{"formula": "Ba2ZrTiSe6", "sg": "Fm-3m", "xc": "MACE-MPA-0 (machine-learned potential)", "unit cell volume [Å³]": 1105, "number of formula units Z": 4, "volume per atom [Å³]": 27.63}
{"formula": "Zn2TeSe", "sg": "P-4m2", "xc": "GGA-PBE", "unit cell volume [Å³]": 106.0, "number of formula units Z": 1}
{"formula": "CrB-type niobium monoboride", "xc": "GGA-PBEsol", "unit cell volume [Å³]": 89.76, "number of atoms in the cell": 8}
{"formula": "MgHfIrAl", "sg": "F-43m", "xc": "PET-OMat-S (machine-learned potential)", "unit cell volume (Z = 4) [Å³]": 264.9}